Simulation summary

Crystal & Symmetry & Functional & Result \\
\hline
Hf₆NiSb₂ & No. 189 & a learned potential, harmonic, on a structure that the potential relaxed and DFT didn't & upper edge divided by lower edge of the lowest-frequency gap in the phonon spectrum computed with a machine-learning force field (1 without a gap) 1.09; vibrational zero-point energy calculated with a machine learning force field 24.4 meV atom⁻¹; vibrational entropy at 298 K from a machine-learning potential 346.5 J/(mol K) \\
Ca₃MgSn₂ & No. 72 & r2SCAN & Cv(50 K) 57.6 J/(mol K); Cv(100 K) 108.6 J/(mol K); Cv(200 K) 136.8 J/(mol K); Cv(298 K) 143.4 J/(mol K); Cv(600 K) 148.2 J/(mol K); Cv(1000 K) 149.4 J/(mol K) \\
Nb₁₂Zn₃Al & No. 47 & r2SCAN & formation energy relative to the convex hull 64 meV atom⁻¹; E_coh 5.40 eV per atom; D(EF) 1.01 per eV per atom; Sommerfeld constant without mass enhancement 38.2 mJ/(mol K²); density ρ 8.10 g cm⁻³ \\
PdGaSb & No. 131 & r2SCAN & formation energy relative to the convex hull 144 meV atom⁻¹; E_coh 3.48 eV per atom; D(EF) 0.37 per eV per atom; Sommerfeld constant without mass enhancement 2.58 mJ/(mol K²); density ρ 7.97 g cm⁻³; formation enthalpy with spin-orbit coupling -0.309 eV per atom \\